DFT results

DFT (PBEsol) gives SrCaW2O8 (I-4) a unit-cell volume (24 atoms) of 326.6 Å³ and a volume per atom of 13.61 Å³. DFT (r2SCAN) gives trigonal SrCa2In2N4 (No. 164) a unit cell volume (9 atoms) of 155.1 Å³. hybrid DFT (HSE06) gives monoclinic HfCuAl2 (No. 12) a unit cell volume (8 atoms) of 128.9 Å³. DFT (r2SCAN) predicts that tetragonal Nb8Ni2PdSb4 (No. 121) has a volume of the unit cell of 543.0 Å³ and a number of formula units Z of 2. DFT (LDA) predicts that tetragonal Pd7PbAs2 (No. 139) has a unit cell volume (20 atoms) of 321.1 Å³. PET-OMat-S (machine-learned potential) gives rhombohedral Li4MnCo3O8 (No. 166) a unit-cell volume (hexagonal axes) of 403.3 Å³ and a number of atoms in the cell of 48. DFT (LDA) predicts that orthorhombic YB (No. 63) has a cell volume of 138.3 Å³ and a number of atoms in the cell of 8. DFT (r2SCAN) predicts that Hf6CuAs2 (P-62m) has a volume of the conventional unit cell (9 atoms) of 170.5 Å³.